Calculated properties

| crystal | symmetry | case | theory | remark | result |
|---|---|---|---|---|---|
| NaAlSiO4 | Pca2_1 | sodium vacancy defect, Wyckoff 4a (0.02, 0.05, 0), at the chemical potential limit that most favors the defect | r²SCAN with HSE06 band edges | further charges may be stable | formation energy with Fermi level at valence band top (charge 0) 1.96 eV; formation energy with Fermi level at valence band top (charge -1) 3.90 eV |
| HfSnSi2O7 | C2 | substitutional antimony on the tin site, in the growth regime where the defect forms most readily | r²SCAN with HSE06 band edges | further charges may be stable | formation energy with Fermi level at valence band top (charge +1) -1.07 eV |
| AgCu2NbSe4 | P-42m | substitutional vanadium on the niobium site, in the growth regime where the defect forms most readily | r²SCAN+rVV10 with HSE06 band edges | - | formation energy with Fermi level at valence band top (charge 0) 0.17 eV; formation energy with Fermi level at valence band top (charge -1) 1.84 eV; formation energy with Fermi level at valence band top (charge -2) 4.22 eV |
| wurtzite-stannite Ag2HgSnSe4 | - | substitutional aluminum on the tin site, in the growth regime where the defect forms most readily | r²SCAN+rVV10 with HSE06 band edges | further charges may be stable | formation energy with Fermi level at valence band top (charge +1) 1.13 eV; formation energy with Fermi level at valence band top (charge -1) 0.64 eV |